DFT results

crystal & symmetry & system & method & remark & result \\
\hline
Bi$_3$SbTe$_6$ & P2$_1$/m & (1 0 $\bar{2}$) slab, outermost layer Te, subsurface Te and SbTe$_2$ & r2SCAN+rVV10 & - & vertical relaxation of surface tellurium (negative towards the centre of the slab) 0.15 Å \\
Sr$_3$Au$_4$Zn$_4$ & Immm & - & DFT (r2SCAN) & - & Sr-4d N(E$_F$) per eV per Sr atom 0.61; Au-5d N(E$_F$) per eV per Au atom 0.054; Zn-3d N(E$_F$) per eV per Zn atom 0.006 \\
FePd (100)/BP (110) junction & - & - & r2SCAN+rVV10 & - & minimum interfacial distance 2.05 Å; interface dipole Δ -1.46 eV \\
Rb4OsO4 & C2/m & - & DFT (r2SCAN) & - & energy above the convex hull 0.0 meV per atom; cohesive energy (E$_{coh}$) 3.91 eV/atom; crystal density 5.11 g/cc; formation energy E$_f$ calculated with spin–orbit coupling (SOC) -1.411 eV/atom \\
NbAs (001)/Cu (110) junction, lattice match 3 & - & - & r2SCAN+rVV10 & - & minimum interfacial distance 2.51 Å \\
YSc$_2$Zn$_2$ & P4/mbm & - & DFT (r2SCAN) & - & imaginary part of the interband dielectric function at 0.5 eV 112; imaginary part of the interband dielectric function at 0.75 eV 63; imaginary part of the interband dielectric function at 1 eV 44; imaginary part of the interband dielectric function at 1.25 eV 24; imaginary part of the interband dielectric function at 1.5 eV 17; imaginary part of the interband dielectric function at 2 eV 9.6 \\
Li2MgZnAs2 & P-4m2 & - & DFT (r2SCAN) & - & energy spacing of the two uppermost valence bands 0.00 eV \\
Li$_3$W(PO$_4$)$_2$ & C2/m & - & r2SCAN+U & - & electric field gradient V$_{zz}$ at W 9.03 ×10²¹ V/m²; W-site field-gradient asymmetry parameter 0.73; electric field gradient V$_{zz}$ at P -2.64 ×10²¹ V/m²; P-site field-gradient asymmetry parameter 0.01 \\
Ga$_2$Al$_3$As$_4$Sb & Imm2 & (0 1 0) slab, 4.1 Å thin film & DFT (LDA) & doubtful: it includes the strain energy of another functional's geometry & specific surface energy 0.69 J/m^2 \\
Ba2CrOsO6 & Fm-3m & temperature: 300 & Boltzmann equation in r2SCAN & without scattering by spins & orientationally averaged κ$_{lat}$ at 300 K from r2SCAN 10.2 W/(m K); r2SCAN BTE phonon thermal conductivity κ$_{ph}$ in the direction of poorest heat conduction at 300 K 10.24 W/(m K); lattice thermal conductivity anisotropy ratio κ$_{max}$/κ$_{min}$ at 300 K (BTE, r2SCAN) 1.00 \\
Cs$_2$Mg$_2$SnTe$_4$ & C2/m & - & r2SCAN+rVV10 & - & atomic volume 37.6 A^3/atom \\
Y$_5$RuSn$_2$ & Pnma & - & DFT (r2SCAN) & - & average Bader volume of Y 18.7 Å^3; average Bader volume of Ru 38.3 Å^3; average Bader volume of Sn 42.6 Å^3 \\
KV$_3$O$_8$ (potassium trivanadate) & P2$_1$/m & T/K = 300 & DFT (r2SCAN) & - & median speed of heat-carrying phonons along the highest-κ direction 2.5 km s⁻¹; median relaxation time τ of the heat carriers in the direction of maximum thermal conductivity 5.4 ps \\
Cd3ZnSe4 & P-43m & - & HSE06 with spin–orbit coupling & - & S (undoped, 900 K) -633 μV K⁻¹ \\
rhombohedral GeTe (11$\bar{2}$0)/AlSb (110) heterojunction & - & - & r2SCAN+rVV10 with HSE06 band edges & - & ΔE$_c$ (GeTe relative to AlSb) -0.51 eV \\
Cs$_2$PaI$_4$Br$_2$ & C2/m & - & r2SCAN+rVV10 shifted to the HSE06 gap & - & long-wavelength refractive index 1.83; high-frequency dielectric constant ε$_∞$ 3.37; real refractive index (589 nm) 1.87; birefringence Δn at long wavelengths 0.043; birefringence (λ = 589 nm) 0.051; Abbe's number 32 \\